Simulation summary

## 1L SnSe2/HfTe2 interface
r2SCAN+rVV10 results
unrelaxed work of adhesion: 0.233 J/m2
interface distance d: 3.57 Å
WF of the contact: 4.88 eV
ΔE_vac on adding the sheet: 0.386 eV

## 1L PbI2/Nb2CS2 interface
r2SCAN+rVV10 results
unrelaxed work of adhesion: 0.209 J/m2
interface distance d: 3.52 Å
WF of the contact: 5.89 eV
ΔE_vac on adding the sheet: -0.166 eV

## 1L ZrNCl/Al(110) interface
r2SCAN+rVV10 results
unrelaxed work of adhesion: 0.290 J/m2
interface distance d: 3.218 Å
WF of the contact: 4.010 eV
ΔE_vac on adding the sheet: 0.717 eV

## 1L MoSSe (Se side down)/Sb(01-12) interface
r2SCAN+rVV10 results
unrelaxed work of adhesion: 0.354 J/m2
WF of the contact: 4.303 eV
ΔE_vac on adding the sheet: 0.787 eV

## 1L ZrS2/Al(100) interface
r2SCAN+rVV10 results
unrelaxed work of adhesion: 0.534 J/m2
interface distance d: 2.62 Å
WF of the contact: 4.45 eV
ΔE_vac on adding the sheet: 0.862 eV

## monolayer ZrSe2 on HfN(100)
r2SCAN+rVV10 results
unrelaxed work of adhesion: 1.89 J/m2
interface distance d: 2.72 Å
WF of the contact: 2.29 eV
ΔE_vac on adding the sheet: 2.66 eV

## 1L arsenene/ZrSiSe interface
r2SCAN+rVV10 results
unrelaxed work of adhesion: 0.261 J/m2
interface distance d: 3.41 Å
WF of the contact: 4.89 eV
ΔE_vac on adding the sheet: 0.0646 eV

## 1L BiOI/HfSiS interface
r2SCAN+rVV10 results
unrelaxed work of adhesion: 0.236 J/m2
interface distance d: 3.48 Å
WF of the contact: 4.78 eV
ΔE_vac on adding the sheet: -0.0476 eV

## monolayer phosphorene on TaSe2
r2SCAN+rVV10 results
unrelaxed work of adhesion: 0.307 J/m2
interface distance d: 3.41 Å
WF of the contact: 5.60 eV
ΔE_vac on adding the sheet: -0.357 eV

## monolayer ZrS2 on As(0001)
r2SCAN+rVV10 results
unrelaxed work of adhesion: 0.387 J/m2
interface distance d: 2.80 Å
WF of the contact: 4.29 eV
ΔE_vac on adding the sheet: 1.00 eV

## monolayer h-BN on Nb2CS2
r2SCAN+rVV10 results
unrelaxed work of adhesion: 0.295 J/m2
interface distance d: 3.349 Å
WF of the contact: 5.766 eV
ΔE_vac on adding the sheet: -0.184 eV

## monolayer Bi2Te3 on 1T-TaS2
r2SCAN+rVV10 results
unrelaxed work of adhesion: 0.276 J/m2
interface distance d: 3.319 Å
WF of the contact: 5.205 eV

## monolayer ZrSe3 on W(100)
r2SCAN+rVV10 results
remark: the sheet didn't stay whole
unrelaxed work of adhesion: 4.645 J/m2
interface distance d: 1.895 Å
WF of the contact: 4.194 eV
ΔE_vac on adding the sheet: 1.081 eV

## 1L PbI2/Cu(111) interface
r2SCAN+rVV10 results
unrelaxed work of adhesion: 0.417 J/m2
interface distance d: 2.84 Å
WF of the contact: 4.94 eV
ΔE_vac on adding the sheet: -0.956 eV

## 1L MoS2/TiN(100) interface
r2SCAN+rVV10 results
unrelaxed work of adhesion: 0.733 J/m2
interface distance d: 2.91 Å
WF of the contact: 2.90 eV
ΔE_vac on adding the sheet: 1.45 eV

## monolayer WSi2N4 on ZrSiS
r2SCAN+rVV10 results
unrelaxed work of adhesion: 0.313 J/m2
interface distance d: 3.267 Å
WF of the contact: 4.841 eV
ΔE_vac on adding the sheet: -0.086 eV

## 1L ZrSe2/graphite interface
r2SCAN+rVV10 results
unrelaxed work of adhesion: 0.292 J/m2
interface distance d: 3.46 Å
WF of the contact: 4.42 eV
ΔE_vac on adding the sheet: 0.763 eV

## monolayer Bi2Se3 on Mo(111)
r2SCAN+rVV10 results
remark: the sheet didn't stay whole
unrelaxed work of adhesion: 4.55 J/m2
interface distance d: 1.49 Å
WF of the contact: 4.02 eV
ΔE_vac on adding the sheet: 1.04 eV

## 1L TiS3/Nb2CS2 interface
r2SCAN+rVV10 results
unrelaxed work of adhesion: 0.307 J/m2
interface distance d: 3.41 Å
WF of the contact: 5.78 eV
ΔE_vac on adding the sheet: -0.218 eV

## 1L PbI2/TaN(110) interface
r2SCAN+rVV10 results
remark: the sheet didn't stay whole
unrelaxed work of adhesion: 2.377 J/m2
interface distance d: 2.699 Å
WF of the contact: 4.295 eV
ΔE_vac on adding the sheet: 0.230 eV

## 1L α-In2Se3 (tetrahedral In down)/W(110) interface
r2SCAN+rVV10 results
remark: the sheet didn't stay whole
unrelaxed work of adhesion: 5.00 J/m2
interface distance d: 2.00 Å
WF of the contact: 4.99 eV
ΔE_vac on adding the sheet: 0.500 eV

## 1L SnS2/ZrSiTe interface
r2SCAN+rVV10 results
unrelaxed work of adhesion: 0.248 J/m2
interface distance d: 3.485 Å
WF of the contact: 4.913 eV
ΔE_vac on adding the sheet: 0.318 eV

## 1L WSSe (Se side down)/ZrN(100) interface
r2SCAN+rVV10 results
unrelaxed work of adhesion: 0.875 J/m2
interface distance d: 3.05 Å
WF of the contact: 2.16 eV
ΔE_vac on adding the sheet: 2.16 eV

## 1L SnS/Mo(110) interface
r2SCAN+rVV10 results
remark: the sheet didn't stay whole
unrelaxed work of adhesion: 4.405 J/m2
WF of the contact: 4.746 eV
ΔE_vac on adding the sheet: -0.392 eV

## 1L PdSe2/Au(111) interface
r2SCAN+rVV10 results
unrelaxed work of adhesion: 0.803 J/m2
interface distance d: 2.54 Å
WF of the contact: 5.30 eV
ΔE_vac on adding the sheet: -0.588 eV

## monolayer MoSSe (Se side down) on Ti(0001)
r2SCAN+rVV10 results
unrelaxed work of adhesion: 1.841 J/m2
interface distance d: 2.318 Å
WF of the contact: 4.644 eV
ΔE_vac on adding the sheet: 0.552 eV

## 1L WSSe (Se side down)/Ni(111) interface
r2SCAN+rVV10 results
unrelaxed work of adhesion: 1.02 J/m2
interface distance d: 2.37 Å
WF of the contact: 4.99 eV
ΔE_vac on adding the sheet: -0.108 eV

## 1L GaS/HfTe2 interface
r2SCAN+rVV10 results
unrelaxed work of adhesion: 0.216 J/m2
interface distance d: 3.632 Å
WF of the contact: 4.865 eV
ΔE_vac on adding the sheet: -0.060 eV

## 1L WSSe (S side down)/Tl(0001) interface
r2SCAN+rVV10 results
unrelaxed work of adhesion: 0.451 J/m2
interface distance d: 3.145 Å
WF of the contact: 3.544 eV
ΔE_vac on adding the sheet: 0.031 eV

## 1L GaSe/Zr(0001) interface
r2SCAN+rVV10 results
remark: the sheet didn't stay whole
unrelaxed work of adhesion: 4.457 J/m2
interface distance d: 2.209 Å
WF of the contact: 4.329 eV
ΔE_vac on adding the sheet: 0.813 eV

## 1L antimonene/VSe2 interface
r2SCAN+rVV10 results
unrelaxed work of adhesion: 0.272 J/m2
interface distance d: 3.39 Å
WF of the contact: 5.19 eV
ΔE_vac on adding the sheet: -0.448 eV

## 1L PdSe2/W(110) interface
r2SCAN+rVV10 results
remark: the sheet didn't stay whole
unrelaxed work of adhesion: 4.96 J/m2
interface distance d: 2.04 Å
WF of the contact: 5.03 eV
ΔE_vac on adding the sheet: 0.302 eV